Simulation summary

| crystal | symmetry | system | observed | theory | surface semilocal ionization energy [eV] | surface χ (semilocal DFT) [eV] |
|---|---|---|---|---|---|---|
| CdF2 | P42/mnm | (110) surface | CdF2 (Fm-3m): surface ionisation energy = 11.7 eV (photoemission threshold, Ar-sputtered and annealed surface, UPS); CdF2 (fluorite, Fm-3m): surface electron affinity = 4 eV (single crystal, photoemission yield) | r2SCAN+rVV10 | 8.80 | 5.31 |
| rock salt NaF | Fm3̄m | (100) facet | - | r2SCAN+rVV10 | 7.26 | -0.03 |